DFT results

HSE06+SOC run on YAg2ScO4 in P-3m1, electrons finished: Seebeck coefficient at 600 K (doping 1e+18 per cm³) = -539 μV/K, Seebeck coefficient at 600 K (doping 1e+19 per cm³) = -343 μV/K, Seebeck coefficient at 600 K (doping 1e+20 per cm³) = -160 μV/K
r2SCAN+rVV10 run on Ga₄GeSb₂Te in I4̄2m, at T = 600 K finished: lattice thermal conductivity within one 100 nm grain (a) = 3.6 W/(m K), lattice thermal conductivity within one 100 nm grain (b) = 3.6 W/(m K), lattice thermal conductivity within one 100 nm grain (c) = 3.0 W/(m K)
r2SCAN run on Ca₂Pd₅Au₄ in Fmmm finished: permittivity at 633 nm (ε1) = -3.5, permittivity at 633 nm (ε2) = 16
PBEsol run on Cd₂ZnTe₃ in C2, bismuth on the cadmium site (site 1 of 3), with 12.5% bismuth finished: calculated widest gap near the Fermi level = 0.881 eV, calculated gap between filled and empty levels = 0.000 eV
r2SCAN run on Fr₂KZnF₆ in Fm3̄m finished: mean interband ε2 from 800 to 2500 nm = 0.60
r2SCAN+U run on VSiF6 in R-3, neutral F vacancy, F-rich finished: change of net moment = 1 μB
vdW-DF-cx run on In₂Ga₃Al₃P₈ in Pm, cadmium on the indium site (site 1 of 2), 1 out of 4 (remark: doubtful: it includes the strain energy of another functional's geometry) finished: substitution energy = 0.9 eV
r2SCAN run on ScTiSn in I4/mmm finished: shear modulus = 40 GPa, Young's modulus = 104 GPa
MACE-MPA-0 (machine-learned potential) run on W₄Ir₃RhNi₁₆ in P4̄3m finished: formation energy = -0.1 eV per atom
r2SCAN+rVV10 run on MnGeS₃ in P2₁/c finished: electrons per atom (filled shells, Mn 3d) = 5.3, band centre from the valence band top (filled shells, Mn 3d) = -2.80 eV, electrons per atom (filled shells, Ge 4s) = 1.2, band centre from the valence band top (filled shells, Ge 4s) = -10.71 eV, electrons per atom (filled shells, Ge 4p) = 2.2, electrons per atom (filled shells, S 3p) = 4.7
HSE06 run on C5H5N3OS in P21/c finished: calculated least direct gap = 4.20 eV, calculated band gap with spin-orbit coupling = 4.20 eV
r2SCAN run on Ti₆Ge₅ in Ibam, at T = 300 K finished: frequency below which heat is carried in 100 nm grains (50%) = 90 cm-1, frequency below which heat is carried in 100 nm grains (90%) = 209 cm-1
r2SCAN+rVV10 run on Ca3TeS2 in P-3m1 finished: mean on site force constant (Ca) = 81 N/m, mean on site force constant (Te) = 97 N/m, mean on site force constant (S) = 83 N/m
r2SCAN+rVV10 run on CeY2S5 in Cmcm finished: distance to the next valence band = 0.30 eV
mTASK run on SnS₂ in Fd3̄m finished: calculated band gap = 2.3 eV [experimental value: SnS2 (CdI2 type, berndtite, P-3m1): band gap 2.2 eV]
HSE06 with r2SCAN's spin-orbit shift run on PbI2 on BiOI finished: calculated lower sheet's gap = 2.01 eV, calculated upper sheet's gap = 2.54 eV
SevenNet-0 (machine-learned potential) run on BeTe in P42/mnm finished: lowest optical phonon at the zone centre (negative if imaginary) = 39.09 cm⁻¹
HSE06 run on (213̄0) LaPO₄ surface in P6₂22, top layer O (out of LaPO₆), then O, half a plane of La₂P₂O₂, O, LaPO₅ (out of LaPO₆) and O, from the bulk band edges finished: surface ionization energy = 8.4 eV
r2SCAN+SOC run on Cu₂SiSeS₂ in Imm2, n-type conduction (remark: The undoped crystal's own electrons and holes change the coefficient by 10 μV/K or more up to 10¹⁸ per cm³ at 600 K and up to 10¹⁹ at 900 K, and the second set's often at heavier doping and lower temperature too. Those values hang on the gap, and on giving electrons and holes the same relaxation time. r2SCAN usually makes a gap too narrow. HSE06 gives these bands a gap of 1.26 eV) finished: highest power factor over relaxation time (300 K) = 11 ×10¹⁰ W/(m K² s), highest power factor over relaxation time (600 K) = 33 ×10¹⁰ W/(m K² s), highest power factor over relaxation time (900 K) = 54 ×10¹⁰ W/(m K² s)
G0W0 from HSE06 run on HgCd3Se4 in P-43m finished: least direct gap by G0W0 from HSE06 = 1.41 eV, excess of the least direct gap over the band gap by G0W0 from HSE06 = 0.00 eV
r2SCAN run on YAg4 in I4/m finished: plasma frequency = 4.43 eV, rms Fermi velocity = 6.24 ×10⁵ m/s, resistivity times mean free path = 17.4 ×10⁻¹⁶ Ω m², lowest plasma frequency = 4.35 eV, highest plasma frequency = 4.58 eV, resistivity times mean free path along best axis = 15.7 ×10⁻¹⁶ Ω m²
r2SCAN shifted to the HSE06 gap run on Na₃LiHf₂O₆ in C2/m finished: onset of direct absorption at 1 per μm = 6.83 eV, calculated onset above band gap = 0.30 eV, onset of direct absorption at 10 per μm = 7.10 eV, direct absorption at 589 nm = 0.00 per μm, efficiency of an ideal solar cell 0.5 μm thick by direct absorption = 0.0 %
r2SCAN run on (100) Zr₆CN₂ surface in C2/m finished: work function = 3.2 eV
r2SCAN run on CsBe₂F₅ in P4₁32 finished: energy above hull = 0.0 meV/atom, cohesive energy = 5.03 eV/atom, density = 3.32 g/cm³
PBEsol run on NiCu₃Zn₂ in P4/mmm finished: resistivity at 300 K of a square wire 8 nm wide = 14.5 μΩ cm
HSE06 run on MgCuP in Pnma, (001) surface, ending in Mg over P, from the bulk band edges finished: surface ionization energy = 3.5 eV
r2SCAN run on Ni₅ZnAl₂ in I4/mmm finished: volume = 11 Å³ per atom
HISS run on Pd₅Pt₃Si₄ in I4̄2m finished: volume = 15 Å³ per atom
r2SCAN+rVV10 run on Ba₅TeS₄ in C2/m finished: rms displacement at 298 K (S, a) = 0.107 Å, rms displacement at 298 K (S, b) = 0.106 Å, rms displacement at 298 K (S, c) = 0.108 Å
r2SCAN run on Nb12Sn3Sb in Pmmm finished: reflectance (450 nm) = 54 %, reflectance (550 nm) = 54 %, reflectance (633 nm) = 57 %, reflectance (650 nm) = 57 %
r2SCAN with HSE06 band edges run on Ca₂Al₂Sn₂O₉ in Pbcn, magnesium on the aluminum site, growth conditions giving the lowest defect formation energy finished: formation energy with Fermi level in mid gap = 1.43 eV
r2SCAN+SOC run on CaPt₃O₆ in Cmmm (remark: The undoped crystal's own electrons and holes change the coefficient by 10 μV/K or more up to 10¹⁸ per cm³ at 300 K, up to 10²⁰ at 600 K and up to 10²⁰ at 900 K, and the second set's often at heavier doping and lower temperature too. Those values hang on the gap, and on giving electrons and holes the same relaxation time. r2SCAN usually makes a gap too narrow. HSE06 gives these bands a gap of 1.02 eV) finished: undoped conductivity over relaxation time (300 K) = 0.057 ×10¹⁸ per Ω m s, undoped conductivity over relaxation time (600 K) = 1.6 ×10¹⁸ per Ω m s, undoped conductivity over relaxation time (900 K) = 5.8 ×10¹⁸ per Ω m s